Computed values

Compound; Symmetry; Method; Result
La2FeGaO6; P2_1/c; r2SCAN+U; energy separation to the next valence band of the same spin 0.23 eV
KFeCl3; Pnma; r2SCAN+U; energy separation to the next valence band of the same spin 0.00 eV
RaFeRuO6; P312; r2SCAN+U; energy separation to the next valence band of the same spin 0.63 eV
ZnNiGaO4; C2/c; r2SCAN+U; energy separation to the next valence band of the same spin 0.82 eV
CuInCr4S8; F-43m; r2SCAN; energy separation to the next valence band of the same spin 0.00 eV
Tl2AgCrCl6; C2/m; r2SCAN+U+rVV10; energy separation to the next valence band of the same spin 0.00 eV
Li8ReO6; R-3; r2SCAN; energy separation to the next valence band of the same spin 0.03 eV
FrKMnBr4; P2_1/m; r2SCAN+U+rVV10; energy separation to the next valence band of the same spin 0.16 eV
AgRuO3; R-3c; r2SCAN; energy separation to the next valence band of the same spin 0.00 eV
Ce2TeF4; R-3m; r2SCAN+U; energy separation to the next valence band of the same spin 0.03 eV
Mg6ZnFeO8; P4/mmm; r2SCAN+U; energy separation to the next valence band of the same spin 1.00 eV
EuHfO3; Imma; r2SCAN; energy separation to the next valence band of the same spin 0.00 eV
CaCuMgF6; P-31c; r2SCAN; "energy separation to the next valence band of the same spin 0.00 eV; absolute energy difference between the majority- and minority-spin VBMs 0.71 eV"
K6CoSe4; P6_3mc; r2SCAN+rVV10; energy separation to the next valence band of the same spin 0.00 eV
KLi2Pu2O7; C2/m; r2SCAN; energy separation to the next valence band of the same spin 0.01 eV
K2FeCl4; P2_1; r2SCAN+U+rVV10; energy separation to the next valence band of the same spin 0.88 eV
Bi3Mn2O7; Cm; r2SCAN+U; energy separation to the next valence band of the same spin 0.37 eV
BaF3; Pmmn; r2SCAN; energy separation to the next valence band of the same spin 0.09 eV
CdTcCl6; P-31m; r2SCAN+rVV10; energy separation to the next valence band of the same spin 0.01 eV
CsCe2Cl6; P-31m; r2SCAN+U; energy separation to the next valence band of the same spin 0.97 eV
KAgCoCl6; C2; r2SCAN+U+rVV10; energy separation to the next valence band of the same spin 0.00 eV
LaCoF7; P2_1/c; r2SCAN+U; energy separation to the next valence band of the same spin 0.00 eV
KLiSbBr6; P312; r2SCAN+rVV10; energy separation to the next valence band of the same spin 0.90 eV
SrFeIO6; P312; r2SCAN; energy separation to the next valence band of the same spin 0.08 eV